| crystal | symmetry | system | theory | remark | result |
|---|---|---|---|---|---|
| monoclinic yttrium magnesium hafnium oxide (Y₂MgHfO₆) | P2₁/c | - | DFT (r2SCAN) | - | bulk elastic modulus 162 GPa |
| monoclinic SnGeSTe | Pm | 2D sheet, 2-layer slab | SCAN+rVV10 | doubtful | surface electron affinity (EA) 4.83 eV |
| In3AsSe3 | Cm | - | r²SCAN + spin-orbit coupling | The undoped crystal's own electrons and holes change the coefficient by 10 μV/K or more up to 10¹⁸ per cm³ at 600 K and up to 10¹⁹ at 900 K, and the second set's often at heavier doping and lower temperature too. Those values, of which some even have their sign reversed, hang on the gap, and on giving electrons and holes the same relaxation time. r2SCAN usually makes a gap too narrow. HSE06 gives these bands a gap of 0.91 eV | smallest principal value of intrinsic σ/τ at room temperature 0.00020 ×10¹⁸ per Ω m s; smallest principal value of intrinsic σ/τ at 600 K 0.047 ×10¹⁸ per Ω m s; smallest principal value of intrinsic σ/τ at 900 K 0.33 ×10¹⁸ per Ω m s |
| monoclinic calcium silver palladium fluoride (CaAg₂PdF₆) | C2/m | hole transport | r²SCAN + spin-orbit coupling | The undoped crystal's own electrons and holes change the coefficient by 10 μV/K or more up to 10¹⁸ per cm³ at 900 K, and the second set's often at heavier doping and lower temperature too. Those values hang on the gap, and on giving electrons and holes the same relaxation time. r2SCAN usually makes a gap too narrow. HSE06 gives these bands a gap of 3.35 eV; The holes are so heavy that they may hop rather than move in bands, which the calculation assumes | Seebeck coefficient (1e+18 cm⁻³ doping, 900 K) 818 μV/K; Seebeck coefficient (1e+19 cm⁻³ doping, 900 K) 633 μV/K; Seebeck coefficient (1e+20 cm⁻³ doping, 900 K) 435 μV/K; Seebeck coefficient (1e+21 cm⁻³ doping, 900 K) 233 μV/K |